First-principles data

At the r2SCAN level, Ag2ZnSiO4 (space group I-4) shows an elastic tensor component C16 of -2.8 GPa. At the r2SCAN level, copper magnesium scandium selenide (CuMgScSe₃) (space group Cmcm) shows a Vzz(Cu) of 1.68 ×10²¹ V/m², an asymmetry parameter of the electric field gradient at Cu of 0.33, a magnitude of the Cu quadrupole coupling constant of 8.96 MHz, a highest-frequency Cu NQR line of 4.56 MHz, a Vzz(Mg) of -0.61 ×10²¹ V/m² and an asymmetry parameter of the electric field gradient at Mg of 0.73. According to r²SCAN+SOC, intermetallic ScZr₂Co₃ (space group P-3m1) has a magnetic anisotropy energy density of 0.055 MJ/m³, a MAE of 0.011 meV per magnetic atom, an anisotropy field of 0.55 T, a magnetic hardness parameter of 1.03, a theoretical maximum energy product of 13 kJ/m³ and a spin magnetisation of 0.26 T. According to r2SCAN, strontium selenite (space group P2₁/c) has a mh at 2° to [100] of 2.3 m₀, a hole effective mass at 2° from the normal to the ab plane of 18 m₀ and a hole effective mass along b of 39 m₀. At the r²SCAN+rVV10 level, C₁₆H₁₁N₃ (space group P-1) shows an energy above hull (E_hull) of 217 meV per atom, a cohesive energy of 5.40 eV atom⁻¹ and a ρ_calc of 1.44 g/cm^3. According to r²SCAN+rVV10, rubidium lead plutonium bromide (RbPb₂PuBr₈) (space group P2/m) has a formation energy of -1.45 eV atom⁻¹. At the r2SCAN level, BaAu2AlGe (space group P4/nmm) shows a germanium 4s occupation number per atom of 1.7, a normalized first moment of the occupied Ge 4s projected density of states about EF of -8.29 eV, a germanium 4p occupation number per atom of 3.3 and a normalized first moment of the occupied Ge 4p projected density of states about EF of -2.79 eV. According to r²SCAN shifted to the HSE06 gap, K6Cd2O5 (space group Cm) has a n(589 nm) at 47° from c of 1.76, a refractive index nb at 589 nm of 1.91 and an index of refraction at 589 nm along a principal axis tilted 37° from a of 1.96. At the PBEsol level, intermetallic CuGaSn (space group Fmmm) shows an incompressibility of 81 GPa. According to r2SCAN, niobium ruthenium boride (Nb₇Ru₆B₈) (space group P6/m) has a root-mean-square displacement of Nb along one axis at 298 K of 0.048 Å, a root-mean-square displacement of Ru along one axis at 298 K of 0.052 Å and a root-mean-square displacement of B along one axis at 298 K of 0.065 Å. According to r2SCAN, intermetallic FeCo₄Al (space group P4/nmm) (elements: metals) has a lowest energy change on exchanging the positions of two dissimilar atoms of -0.01 eV. According to r²SCAN+U, ScTiO3 (space group R-3) has an energy above hull (E_hull) of 33 meV per atom and a ρ_calc of 4.17 g/cm^3.